PBEsol+DMFT gives La2NiCuSi4 [Amm2] (ε_biax = +1.2% in the (001) plane) a largest lasting moment of a d shell in the paramagnet of 0.024 μB, a largest instantaneous moment of a d shell of 0.984 μB and a mass enhancement of the quasiparticles of 1.046.

PBEsol+DMFT predicts that Fe4CoIn2 [R-3m] (under uniaxial strain of +1.5% in the [0001] direction, other dimensions fixed) has a largest lasting moment of a d shell in the paramagnet of 2.184 μB and a largest instantaneous moment of a d shell of 2.534 μB.

PBEsol+DMFT predicts that NbCrPt6 [P4/mmm] has a largest lasting moment of a d shell in the paramagnet of 4.046 μB and a largest instantaneous moment of a d shell of 4.178 μB.

PBEsol+DMFT predicts that LaNiO2 [P4/mmm] has a largest lasting moment of a d shell in the paramagnet of 0.801 μB and a largest instantaneous moment of a d shell of 1.082 μB.

PBEsol+DMFT gives Au2CrO2 [P-3m1] (+1% biaxial (0001) strain at constant perpendicular cell length) a largest lasting moment of a d shell in the paramagnet of 2.846 μB and a largest instantaneous moment of a d shell of 3.020 μB.

PBEsol+DMFT gives TiMnCo4 [F-43m] (ε_biax = +1.5% in the (001) plane) a largest lasting moment of a d shell in the paramagnet of 3.582 μB and a largest instantaneous moment of a d shell of 3.732 μB.

PBEsol+DMFT predicts that Fe3GaIn2 [P4/mmm] has a largest lasting moment of a d shell in the paramagnet of 1.623 μB, a largest instantaneous moment of a d shell of 2.196 μB and a mass enhancement of the quasiparticles of 3.246.

PBEsol+DMFT gives Ba6Ni5S15 [R32] a largest lasting moment of a d shell in the paramagnet of 0.265 μB, a largest instantaneous moment of a d shell of 1.079 μB and a mass enhancement of the quasiparticles of 1.196.

PBEsol+DMFT predicts that Ti2GaN [P63/mmc] has a largest lasting moment of a d shell in the paramagnet of 0.102 μB and a largest instantaneous moment of a d shell of 1.548 μB.

PBEsol+DMFT predicts that the Sr2RuH6 (111) surface [Fm-3m] (slab thickness = 13.0 Å) has a largest lasting moment of a d shell in the paramagnet of 0.000 μB and a largest instantaneous moment of a d shell of 1.187 μB.

PBEsol+DMFT predicts that the TiIrO4 (110) surface [I41md] (slab thickness = 4.6 Å) has a largest lasting moment of a d shell in the paramagnet of 0.000 μB, a largest instantaneous moment of a d shell of 1.192 μB and a mass enhancement of the quasiparticles of 1.003.

PBEsol+DMFT gives the Mn2Ge (10-10) surface [P63/mmc] (slab thickness = 7.1 Å) a largest lasting moment of a d shell in the paramagnet of 3.658 μB and a largest instantaneous moment of a d shell of 3.781 μB.

PBEsol+DMFT predicts that the CuInO3 (11-20) surface [R3m] (slab thickness = 5.1 Å) has a largest lasting moment of a d shell in the paramagnet of 0.017 μB and a largest instantaneous moment of a d shell of 0.884 μB.

PBEsol+DMFT gives MnRuRhGa [R3m] (under an applied pressure of 6 GPa) a largest lasting moment of a d shell in the paramagnet of 3.291 μB and a largest instantaneous moment of a d shell of 3.520 μB.

PBEsol+DMFT gives NiCu4Al2 [R-3m] a largest lasting moment of a d shell in the paramagnet of 0.049 μB, a largest instantaneous moment of a d shell of 0.945 μB and a mass enhancement of the quasiparticles of 1.068.

PBEsol+DMFT gives PtMn8 [I4/mmm] a largest lasting moment of a d shell in the paramagnet of 0.751 μB, a largest instantaneous moment of a d shell of 2.208 μB and a mass enhancement of the quasiparticles of 1.821.

PBEsol+DMFT gives Ag2CoNiAl4 [P4mm] (using the Ru2CoNiAl4 cell parameters) a largest lasting moment of a d shell in the paramagnet of 0.316 μB, a largest instantaneous moment of a d shell of 1.315 μB and a mass enhancement of the quasiparticles of 1.392.

PBEsol+DMFT predicts that FeRh2S4 [P-1] (uniaxial strain ε = +1% along [001]) has a largest lasting moment of a d shell in the paramagnet of 0.858 μB, a largest instantaneous moment of a d shell of 1.769 μB and a mass enhancement of the quasiparticles of 2.015.

PBEsol+DMFT predicts that Ta3VC4 [Pm-3m] (uniaxial strain ε = +0.8% along [001]) has a largest lasting moment of a d shell in the paramagnet of 0.316 μB, a largest instantaneous moment of a d shell of 1.804 μB and a mass enhancement of the quasiparticles of 1.193.

PBEsol+DMFT gives Nb3NiO8 [Cm] (using the V3NiO8 cell parameters) a largest lasting moment of a d shell in the paramagnet of 1.822 μB and a largest instantaneous moment of a d shell of 1.902 μB.

PBEsol+DMFT gives Fe3Ge [Pm-3m] a largest lasting moment of a d shell in the paramagnet of 1.753 μB and a largest instantaneous moment of a d shell of 2.310 μB.

PBEsol+DMFT gives Pd4Co5 [I4/mmm] a largest lasting moment of a d shell in the paramagnet of 1.616 μB, a largest instantaneous moment of a d shell of 1.888 μB and a mass enhancement of the quasiparticles of 4.854.

PBEsol+DMFT gives AuCrTe2 [Cm] (remark: not the ground state) a largest lasting moment of a d shell in the paramagnet of 3.583 μB and a largest instantaneous moment of a d shell of 3.770 μB.

PBEsol+DMFT predicts that Fe3CoPt2Ni2 [Pmmm] has a largest lasting moment of a d shell in the paramagnet of 2.417 μB and a largest instantaneous moment of a d shell of 2.700 μB.

PBEsol+DMFT gives β-Co2As2O7 [C2/m] (at 10 GPa) a largest lasting moment of a d shell in the paramagnet of 2.878 μB and a largest instantaneous moment of a d shell of 2.901 μB.

PBEsol+DMFT predicts that Hf4CrC2Te [P-6m2] has a largest lasting moment of a d shell in the paramagnet of 3.667 μB and a largest instantaneous moment of a d shell of 3.896 μB.

PBEsol+DMFT predicts that manganese replacing tantalum (Mn_Ta) in L21 TaCo2Al (site fraction 1/8) has a largest lasting moment of a d shell in the paramagnet of 3.584 μB and a largest instantaneous moment of a d shell of 3.733 μB.

PBEsol+DMFT gives FeRh2In [Fm-3m] a largest lasting moment of a d shell in the paramagnet of 3.029 μB and a largest instantaneous moment of a d shell of 3.144 μB.

PBEsol+DMFT gives RhMn [Pm-3m] a largest lasting moment of a d shell in the paramagnet of 3.807 μB and a largest instantaneous moment of a d shell of 3.935 μB.

PBEsol+DMFT gives Co4Cu3 [I4/mmm] (uniaxial strain ε = -3% along [100]) a largest lasting moment of a d shell in the paramagnet of 0.802 μB, a largest instantaneous moment of a d shell of 1.601 μB and a mass enhancement of the quasiparticles of 2.297.

PBEsol+DMFT predicts that MnMo7 [P4/mmm] (ε_biax = -0.8% in the (100) plane) has a largest lasting moment of a d shell in the paramagnet of 1.371 μB, a largest instantaneous moment of a d shell of 2.420 μB and a mass enhancement of the quasiparticles of 1.708.

PBEsol+DMFT predicts that Ca2CuF8 [C2/m] has a largest lasting moment of a d shell in the paramagnet of 0.853 μB and a largest instantaneous moment of a d shell of 1.275 μB.